r2SCAN+D3(BJ) predicts that B11 TiCu (+3% biaxial strain in the (110) plane, other dimensions held) has a density of states within about 0.2 eV of the Fermi level of 0.599 states/eV per atom, a mean Fermi velocity of 3.853 10⁵ m/s, an energy relative to the unstrained cell of 25.85 meV/atom and a mean in-plane stress, positive in tension of 9.252 GPa.